olivine Co₂SiO₄ (600 K) was studied in r2SCAN+U, where its lattice thermal conductivity (k_L) equals 3.1 W/m-K, its k_L (no isotope scattering) equals 3.2 W/m-K, its phonon thermal conductivity for a grain size of 100 nm equals 2.7 W/m-K, its lattice thermal diffusivity (D_lat) equals 0.89 mm²/s, its isochoric heat capacity per unit volume equals 3.52 MJ/(m³ K) and its heat-capacity-weighted anharmonic linewidth (% of frequency) equals 4.5.
Within r2SCAN+rVV10, cubic Ho₂MgSe₄ [Fd-3m, no. 227] (600 K) is found to have a lattice thermal conductivity (k_L) of 2.4 W/m-K, a k_L (no isotope scattering) of 2.4 W/m-K, a phonon thermal conductivity for a grain size of 100 nm of 1.5 W/m-K, a lattice thermal diffusivity (D_lat) of 1.6 mm²/s, an isochoric heat capacity per unit volume of 1.50 MJ/(m³ K) and a heat-capacity-weighted anharmonic linewidth (% of frequency) of 3.2.
Cu2NiF5 [Cmcm] (at 300 K) was studied in r2SCAN+U (remark: metallic, and in good metals electrons carry most of the heat; the lattice part leaves out scattering by electrons, so may be too high), where its lattice thermal conductivity (k_L) equals 2.4 W/m-K, its k_L (no isotope scattering) equals 2.4 W/m-K, its phonon thermal conductivity for a grain size of 100 nm equals 2.0 W/m-K, its lattice thermal diffusivity (D_lat) equals 0.83 mm²/s, its isochoric heat capacity per unit volume equals 2.86 MJ/(m³ K) and its heat-capacity-weighted anharmonic linewidth (% of frequency) equals 6.5.
hexagonal NaSnP [P6₃mc, no. 186] (300 K) was studied in r2SCAN+rVV10, where its a-axis phonon thermal conductivity κ_ph equals 5.2 W/m-K, its κ_lat (b axis) equals 5.2 W/m-K and its c-axis lattice thermal conductivity equals 1.7 W/m-K.